DFT results

Y4HfZrP6 in Cmmm by PET-OMat-S (machine-learned potential) → volume of the conventional unit cell 504.1 Å³, number of formula units Z 2
ordered In₀.₅Ga₀.₅Sb in P3m1, no. 156 by DFT-PBEsol → volume of the conventional unit cell (4 atoms) 126.3 Å³
Sn3SiGe4 in Amm2 by hybrid DFT (HSE06) → volume of the conventional unit cell 430.4 Å³, number of atoms in the cell 16
BeB₂S₄ in I4̄, no. 82 by r2SCAN+rVV10 → volume of the conventional unit cell 196.3 Å³, number of atoms in the cell 14
BiMn₂O₂(PO₄) in Cmc2₁, no. 36 by r2SCAN+U → volume of the conventional unit cell (Z = 4) 529.2 Å³
CsBi₃Se₅ in Pnma, no. 62 by DFT-PBEsol → volume of the conventional unit cell 1155 Å³, number of formula units Z 4
Ge3SiO8 in C2/m by SevenNet-l3i5 (machine-learned potential) → volume of the conventional unit cell (48 atoms) 444.0 Å³
ScNi₆C₂S₂ in Pm, no. 6 by DFT-PBEsol → volume of the conventional unit cell (11 atoms) 140.1 Å³
La₃YO₄Cl₄ in I4mm, no. 107 by DFT-PBE → volume of the conventional unit cell (Z = 2) 462.8 Å³
ZrHf₃N₄ in I4/mmm, no. 139 by r2SCAN+SOC → volume of the conventional unit cell 187.1 Å³, number of formula units Z 2, volume per atom 11.69 Å³
HfSi₂C₃ in P3m1, no. 156 by DFT-PBEsol → volume of the conventional unit cell (Z = 2) 144.7 Å³
Sr3HfTi2O9 in P4/mmm by DFT-PBEsol → volume of the conventional unit cell 187.7 Å³, number of atoms in the cell 15
Hg2SSe in P3m1 by WC → volume of the conventional unit cell 220.3 Å³, number of formula units Z 2, volume per atom 27.54 Å³
RbKNa₂Se₂ in P4mm, no. 99 by DFT (r2SCAN) → volume of the conventional unit cell 180.2 Å³, number of formula units Z 1, volume per atom 30.03 Å³
ScInO₃ in P6₃/mmc, no. 194 by PET-MAD-S 1.6 (machine-learned potential) → volume of the conventional unit cell 129.6 Å³, number of atoms in the cell 10, volume per atom 12.96 Å³
AlBN₂ in Pmc2₁, no. 26 by optPBE-vdW → volume of the conventional unit cell 65.82 Å³, number of atoms in the cell 8, volume per atom 8.227 Å³
AlSbO4 in Cmcm by SevenNet-l3i5 (machine-learned potential) → volume of the conventional unit cell (24 atoms) 284.7 Å³, volume per atom 11.86 Å³
KCd3Cl7·4H2O in P21/m by r2SCAN+rVV10 → volume of the conventional unit cell (46 atoms) 729.1 Å³
TaNbCo₃Cu in R3m, no. 160 by DFT-PBEsol → volume of the conventional unit cell (hexagonal axes, Z = 3) 224.4 Å³
PbNi₈Co₃(PO₄)₈ in P1, no. 1 by r2SCAN+U → volume of the conventional unit cell (52 atoms) 591.8 Å³, volume per atom 11.38 Å³
Mg₂ZnF₆ in P4₂/mnm, no. 136 by DFT (r2SCAN) → volume of the conventional unit cell 199.4 Å³, number of atoms in the cell 18
CdAlAsS in R3m, no. 160 by r2SCAN+rVV10 → volume of the conventional unit cell (hexagonal axes) 283.2 Å³, number of atoms in the cell 12
SrSO₄ in P2₁/c, no. 14 by DFT (r2SCAN) → volume of the conventional unit cell (Z = 4) 319.0 Å³
Eu₆Pt₁₃Al₄ in Im3̄m, no. 229 by PBE+U → volume of the conventional unit cell (46 atoms) 919.5 Å³